AuCuHf₄ (P4/mmm) was studied in r2SCAN meta-GGA, where its plasma frequency equals 3.31 eV, its rms Fermi velocity equals 3.95 ×10⁵ m/s, its resistivity times mean free path equals 20.7 ×10⁻¹⁶ Ω m², its lowest plasma frequency equals 2.49 eV, its highest plasma frequency equals 3.65 eV and its resistivity times mean free path along best axis equals 16.7 ×10⁻¹⁶ Ω m².
Within DFT (PBEsol), ordered Li₀.₅Na₀.₅Cl (I4̄2d) is found to have a bulk modulus of 20 GPa.